{"formula": "Na3TaS2Se2", "sg": "Fmm2", "xc": "PET-OMAD-S (machine-learned potential)", "lowest optical phonon frequency at Γ (imaginary shown as negative) [cm^-1]": 54.51}
{"formula": "BaTe3", "sg": "No. 51", "xc": "r²SCAN+rVV10", "Te–Te nearest-neighbor distance [Å]": 3.00, "shortest Ba–Te bond length [Å]": 3.55}